(B2H4Br2)(H2) in P-1
functional: r2SCAN+rVV10
d_NN(H–H): 0.75 Å
closest B–H contact distance: 1.18 Å
closest B–Br contact distance: 1.94 Å

Cu3Cr4Ti2Se12 in C2/c
functional: DFT (r2SCAN)
closest Cu–Se contact distance: 2.36 Å
closest Cr–Se contact distance: 2.53 Å
closest Ti–Se contact distance: 2.55 Å

Y3Pd7 in C2/m
functional: DFT (r2SCAN)
closest Y–Pd contact distance: 2.79 Å

SrNiP2 in Cmcm
functional: DFT (r2SCAN)
closest Ni–P contact distance: 2.30 Å
closest Sr–P contact distance: 3.08 Å

Zr2Pd9Sn in P4/mmm
functional: DFT (r2SCAN)
closest Zr–Pd contact distance: 2.80 Å
d_NN(Pd–Pd): 2.81 Å
closest Pd–Sn contact distance: 2.83 Å

LaCo2BC in Cmcm
functional: DFT (r2SCAN)
closest Co–C contact distance: 1.78 Å
closest Co–B contact distance: 2.21 Å
closest La–C contact distance: 2.60 Å

Cu3In in Pmmn
functional: DFT (r2SCAN)
d_NN(Cu–Cu): 2.54 Å
closest Cu–In contact distance: 2.69 Å

α-zirconium diiodide in P2_1/m
functional: r2SCAN+rVV10
closest Zr–I contact distance: 2.90 Å

MgNi4Bi in F-43m
functional: DFT (r2SCAN)
d_NN(Ni–Ni): 2.43 Å
closest Mg–Ni contact distance: 2.87 Å
closest Ni–Bi contact distance: 2.87 Å

Ca2Cu3O5 in Cmmm
functional: DFT (r2SCAN)
closest Cu–O contact distance: 1.90 Å
closest Ca–O contact distance: 2.48 Å

Ta2NiRh in I4/mmm
functional: DFT (r2SCAN)
closest Ta–Ni contact distance: 2.75 Å
closest Ta–Rh contact distance: 2.75 Å

Au3ZnSb2 in I4/mmm
functional: DFT (r2SCAN)
closest Au–Zn contact distance: 2.64 Å
closest Au–Sb contact distance: 2.70 Å

RbTaTe3 in P6_3/mmc
functional: r2SCAN+rVV10
closest Ta–Te contact distance: 2.79 Å
closest Rb–Te contact distance: 3.88 Å

HfVGe in I4/mmm
functional: DFT (r2SCAN)
closest V–Ge contact distance: 2.63 Å
closest Hf–Ge contact distance: 2.72 Å

Cs2SiTeSeS in C2/m
functional: r2SCAN+rVV10
closest Si–S contact distance: 2.21 Å
closest Si–Se contact distance: 2.22 Å
closest Si–Te contact distance: 2.46 Å
closest Cs–Se contact distance: 3.54 Å

Y2Ga8Al in P4/mmm
functional: DFT (r2SCAN)
closest Ga–Al contact distance: 2.60 Å
d_NN(Ga–Ga): 2.77 Å
closest Y–Ga contact distance: 2.98 Å

YGeS in I4/mmm
functional: DFT (r2SCAN)
d_NN(Ge–Ge): 2.66 Å
closest Y–S contact distance: 2.76 Å

Ba2LaRhO6 in C2/m
functional: DFT (r2SCAN)
closest Rh–O contact distance: 1.95 Å
closest La–O contact distance: 2.34 Å
closest Ba–O contact distance: 2.79 Å

Tl2Fe2O7 in R-3m
functional: r2SCAN+U
closest Fe–O contact distance: 1.90 Å
closest Tl–O contact distance: 2.15 Å

YRhTe in F-43m
functional: DFT (r2SCAN)
closest Rh–Te contact distance: 2.82 Å
closest Y–Rh contact distance: 2.82 Å

Hf4Co3Ir in R-3m
functional: DFT (r2SCAN)
closest Hf–Co contact distance: 2.72 Å
closest Hf–Ir contact distance: 2.78 Å

BaNiP in Cmce
functional: DFT (r2SCAN)
closest Ni–P contact distance: 2.17 Å
closest Ba–Ni contact distance: 3.30 Å

LaY2 in P-3m1
functional: DFT (r2SCAN)
d_NN(Y–Y): 3.64 Å
d_NN(La–La): 3.66 Å

NaPb2MoF8 in P2/m
functional: r2SCAN+U
closest Mo–F contact distance: 2.06 Å
closest Na–F contact distance: 2.23 Å
closest Pb–F contact distance: 2.38 Å

CuGaZrS3 in Cmcm
functional: DFT (r2SCAN)
closest Cu–S contact distance: 2.27 Å
closest Zr–S contact distance: 2.59 Å
closest Ga–S contact distance: 2.87 Å

Gd2HgPb3 in Cmmm
functional: DFT (r2SCAN)
closest Gd–Pb contact distance: 3.24 Å
d_NN(Pb–Pb): 3.24 Å
closest Hg–Pb contact distance: 3.26 Å

BaMgGa2Si in Imm2
functional: DFT (r2SCAN)
closest Ga–Si contact distance: 2.51 Å
d_NN(Ga–Ga): 2.71 Å
closest Mg–Si contact distance: 2.72 Å
closest Ba–Si contact distance: 3.47 Å

Mg13Ir in C2/m
functional: DFT (r2SCAN)
closest Mg–Ir contact distance: 2.82 Å
d_NN(Mg–Mg): 2.92 Å

GdBN2 in R-3c
functional: DFT (r2SCAN)
closest B–N contact distance: 1.46 Å
closest Gd–N contact distance: 2.43 Å

BaSr2Zn6 in P6/mmm
functional: DFT (r2SCAN)
d_NN(Zn–Zn): 2.55 Å
closest Sr–Zn contact distance: 3.41 Å
closest Ba–Zn contact distance: 3.45 Å

Ba4InO2 in Ima2
functional: r2SCAN+rVV10
closest Ba–O contact distance: 2.58 Å
closest Ba–In contact distance: 3.72 Å

In2CrTiF8 in P-1
functional: r2SCAN+U+rVV10
closest Ti–F contact distance: 1.90 Å
closest Cr–F contact distance: 1.91 Å
closest In–F contact distance: 2.42 Å